First-principles data

Task: estimate the r2SCAN result for rhombohedral gadolinium indium oxide Gd₃InO₆ (R3̄).
Answer: unit-cell volume (hexagonal axes) 903.6 Å³ and number of atoms in the cell 60

Q: What does r²SCAN+rVV10 give for MgNiFeSnSe4 (Pmmn)?
A: The volume of the conventional unit cell is 347.4 Å³ and the number of atoms in the cell is 16.

Task: estimate the r2SCAN result for tetragonal cesium silver chloride Cs₅AgCl₄ (I4/mmm).
Answer: conventional cell volume (Z = 2) 897.1 Å³

Q: What does r2SCAN give for rock salt InAs?
A: The unit cell volume is 183.5 Å³ and the number of formula units Z is 4.

Q: What does PBEsol give for tetragonal tin oxide SnO₂ (I4/m)?
A: The unit cell volume is 365.8 Å³ and the number of atoms in the cell is 24.

Task: estimate the r2SCAN result for monoclinic Na₄B₅C₅ (Cm).
Answer: unit-cell volume 284.5 Å³ and number of atoms in the cell 28

Task: estimate the LDA result for KLi2BN2 (I4/mmm).
Answer: unit cell volume 131.7 Å³, number of formula units Z 2 and volume per atom 10.98 Å³

Task: estimate the HSE06 result for trigonal magnesium manganese telluride MgMn₅Te₈ (P3̄m1).
Answer: volume of the unit cell (Z = 1) 390.9 Å³